Q: What does DFT (r2SCAN) give for Fe2GdGe2 in I4/mmm?
A: The interband part of Im ε(ω) at a photon energy of 0.5 eV is 21, the interband part of Im ε(ω) at a photon energy of 0.75 eV is 28, the interband part of Im ε(ω) at a photon energy of 1 eV is 27, the interband part of Im ε(ω) at a photon energy of 1.25 eV is 23, the interband part of Im ε(ω) at a photon energy of 1.5 eV is 24 and the interband part of Im ε(ω) at a photon energy of 2 eV is 16.